Simulation summary

formula	space group	theory	result
tetragonal VPd$_{14}$Ag	P4/mmm	r2SCAN meta-GGA	m(V) -1.63 μ_B
HfNi2Rh	P4/mmm	r2SCAN meta-GGA	m(Hf) -0.07 μ_B; m(Ni) 0.37 μ_B; m(Rh) 0.17 μ_B
orthorhombic TaV$_5$Mn$_6$	Cmmm	r2SCAN meta-GGA	m(Ta) -0.71 μ_B
cubic Zn20Fe2U	Fd-3m	r2SCAN meta-GGA	m(U) 2.39 μ_B
tetragonal FeRhPd$_6$	P4/mmm	r2SCAN meta-GGA	m(Fe) 3.56 μ_B; m(Rh) 1.09 μ_B
triclinic C$_{26}$H$_{32}$N$_{10}$NiS$_2$	P$\bar{1}$	r2SCAN+rVV10	m(Ni) 1.65 μ_B
monoclinic Ti$_4$Ir$_2$Pt$_3$	C2/m	r2SCAN meta-GGA	m(Ir) -0.03 μ_B
cubic CsRbMnF$_6$	F$\bar{4}$3m	r2SCAN+U	m(Mn) 2.50 μ_B
monoclinic LiIn$_2$NpCl$_6$	C2/m	r2SCAN+rVV10	m(Np) 3.66 μ_B
tetragonal Ca$_2$NiRhSi$_2$	P$\bar{4}$m2	r2SCAN meta-GGA	m(Ni) 0.41 μ_B; m(Rh) 0.22 μ_B
monoclinic NbFePt$_3$	C2/c	r2SCAN meta-GGA	m(Nb) -0.21 μ_B; m(Fe) 3.18 μ_B
tetragonal CoNi$_2$Pt$_4$Cu	P4mm	r2SCAN meta-GGA	m(Co) 2.23 μ_B; m(Cu) 0.05 μ_B
MnRh3In2	Cmmm	r2SCAN meta-GGA	m(Mn) 4.04 μ_B
monoclinic Ni$_2$Rh	C2/c	r2SCAN meta-GGA	m(Rh) 0.89 μ_B
trigonal CaGaTeO$_6$	P$\bar{3}$1c	r2SCAN meta-GGA	m(O) 0.16 μ_B
Tl3VCl6	P21/c	r2SCAN+U+rVV10	m(V) 1.76 μ_B
monoclinic Rb$_3$Ac$_2$PuTe$_6$	C2/m	r2SCAN+rVV10	m(Pu) 4.99 μ_B
tetragonal FeNiPdPt	I$\bar{4}$m2	r2SCAN meta-GGA	m(Fe) 3.41 μ_B; m(Ni) 0.89 μ_B; m(Pd) 0.37 μ_B; m(Pt) 0.44 μ_B
orthorhombic CoPdB	Fdd2	r2SCAN meta-GGA	m(Co) 0.70 μ_B; m(B) -0.07 μ_B
InCmCl6	C2	r2SCAN+rVV10	local magnetic moment on Cm 6.68 μ_B
rhombohedral HfTi$_2$Fe$_9$	R$\bar{3}$m	r2SCAN meta-GGA	m(Hf) -0.46 μ_B; m(Ti) -1.16 μ_B
tetragonal FeNi$_2$Cu	P4/mmm	r2SCAN meta-GGA	m(Fe) 2.98 μ_B; m(Ni) 0.63 μ_B
tetragonal WCo$_2$Pt	I$\bar{4}$m2	r2SCAN meta-GGA	m(W) -0.08 μ_B
KEu2Br6	P-31m	r2SCAN+rVV10	m(Eu) 6.49 μ_B; m(Br) -0.03 μ_B
orthorhombic AlCrO$_4$	Cmmm	r2SCAN+U	m(Cr) 1.23 μ_B
monoclinic Tl$_2$Cr$_2$VSe$_6$	C2/m	r2SCAN meta-GGA	m(Cr) 2.91 μ_B; m(V) 1.68 μ_B
tetragonal Sr$_2$RhIr$_3$Sb$_4$	P$\bar{4}$m2	r2SCAN meta-GGA	m(Rh) 0.34 μ_B
YFeNi	Imma	r2SCAN meta-GGA	m(Y) -0.29 μ_B; m(Fe) 2.68 μ_B; m(Ni) 0.48 μ_B
tetragonal La$_4$YSn$_3$	I4/mcm	r2SCAN meta-GGA	m(La) 0.12 μ_B; m(Y) 0.33 μ_B
Cs3K(O2)3	R-3c	r2SCAN meta-GGA	m(O) 0.22 μ_B
triclinic Li$_2$AgUCl$_8$	P$\bar{1}$	r2SCAN+U	m(U) 1.13 μ_B
LaScNpO6	P-31c	r2SCAN meta-GGA	m(Np) 1.01 μ_B; m(O) -0.04 μ_B